LaCr(PO$_4$)$_2$ in No. 147
functional: r²SCAN+U and HSE06
low-frequency dielectric constant: 19.0

hexagonal Nb$_5$Si$_3$, In$_\text{Si}$ defect, 1-in-12 replacement
functional: DFT (r2SCAN)
ΔE$_{sub}$: 2.21 eV

orthorhombic SrSnO3 in Pnma, La on Sr's site, in the growth that favours it most
functional: r²SCAN with HSE06 band edges
remark: further charges may be stable
defect formation energy at mid-gap: -1.35 eV

VBr$_4$F$_6$ in No. 14
functional: r²SCAN+rVV10
net magnetization: 0.056 T